Formula	Symmetry	Case	Method	Remark	Result
F5MgPd	No. 8	-	r2SCAN	-	heat of formation -2.38 eV/atom
Na2BaMg(PO4)2	P-3	holes	HSE06+SOC	-	absolute Seebeck coefficient S(T = 300 K) at doping level N = 1e+18 cm⁻³ 771 uV/K; absolute Seebeck coefficient S(T = 300 K) at doping level N = 1e+19 cm⁻³ 573 uV/K; absolute Seebeck coefficient S(T = 300 K) at doping level N = 1e+20 cm⁻³ 376 uV/K; absolute Seebeck coefficient S(T = 300 K) at doping level N = 1e+21 cm⁻³ 193 uV/K
CoHfP	No. 62	-	r²SCAN+SOC	The undoped crystal's own electrons and holes change the coefficient by 10 μV/K or more up to 10²¹ per cm³ at 300 K, up to 10²¹ at 600 K and up to 10²¹ at 900 K, and the second set's often at heavier doping and lower temperature too. Those values, of which some even have their sign reversed, hang on the overlap, and on giving electrons and holes the same relaxation time. r2SCAN can close a real gap. HSE06 gives these bands no gap	intrinsic c-axis thermopower at room temperature -77 uV/K; intrinsic c-axis thermopower at 600 K -72 uV/K; intrinsic c-axis thermopower at 900 K -70 uV/K
MnFeAl2	Pmm2	-	r2SCAN	-	ρλ along the worst axis 34.8 ×10⁻¹⁶ Ω m²
SrIr2In9	P6/mmm	-	r2SCAN	-	plasma frequency 2.92 eV; root mean square (RMS) electron velocity on the Fermi surface 6.87 ×10⁵ m/s; figure of merit ρ_0λ 41.5 ×10⁻¹⁶ Ω m²; smallest principal plasma frequency 2.68 eV; ω_p,max 3.36 eV; product of bulk resistivity and mean free path (ρ_0λ) along the optimal axis 32.7 ×10⁻¹⁶ Ω m²
Co2ScTi	No. 123	-	r²SCAN+SOC	-	spin-only saturation magnetization μ₀M_s 0.22 T
Au2CuInO6	No. 15	-	HSE06+SOC	-	Seebeck coefficient α (undoped, direction of maximum σ, T = 900 K) -544 uV/K; Seebeck coefficient S of the undoped material at 900 K along the axis of second-highest conductivity -734 uV/K; S (undoped, third-best conducting axis, 900 K) 609 uV/K
Li3S4TiTl	No. 215	Nb_Ti	r²SCAN+rVV10 with HSE06 band edges	-	ZPL for capture of a valence-band hole (initial charge state 0) 2.62 eV; Franck-Condon shift d_FC for capture of a hole by a center of charge 0 0.38 eV; mean energy of the phonons coupled to hole capture by a centre of charge 0 51 meV; Huang–Rhys factor S (lower bound, hole capture, q = 0) 7.5; classical activation barrier to radiationless hole capture at a centre of charge 0 3.27 eV; luminescence peak if a centre of charge 0 captures a hole radiatively 2.23 eV
Cd3S2Se4Zn3	No. 156	+0.8% axial strain in the [1-100] direction	HSE06	-	length of lattice vector a 4.134 Å; lattice parameter c 20.35 Å; mass density 5.066 g/cc; mean nearest-neighbour distance 2.482 Å; min. Cd–1NN distance 2.534 Å; longest Cd bond length in the first coordination shell 2.657 Å
BaZnV2O7 (barium zinc pyrovanadate)	No. 14	-	r2SCAN	without LO-TO splitting	highest-frequency Γ mode without LO–TO splitting 983 cm-1
MgSe0.622S0.378	F-43m	random alloy	r²SCAN+rVV10	-	heat of formation -1.52 eV/atom
Pt(001)/NiGe(011) interface	-	-	r²SCAN+rVV10	-	interfacial spacing d 1.52 Å